We ran r2SCAN meta-GGA on Al11Mg17Rh (Cm) and found that its first-neighbor distance r(Rh–Al) is 2.51 Å, its dNN(Al–Al) is 2.65 Å, its first-neighbor distance r(Mg–Rh) is 2.78 Å, its first-neighbor distance r(Mg–Al) is 2.85 Å and its dNN(Mg–Mg) is 2.95 Å. When Ca4Ni5P5 (Cmcm) is calculated with r2SCAN meta-GGA, the first-neighbor distance r(Ni–P) is 2.17 Å and the first-neighbor distance r(Ca–P) is 2.96 Å.